r2SCAN predicts that hexagonal diamond silicon has a temperature derivative of the conduction band minimum energy at 300 K without thermal expansion of -0.11 meV/K, a zero-point renormalization of the conduction band minimum at fixed lattice parameters of -28 meV and a fixed-lattice ΔE_CBM(300 K) of -47 meV.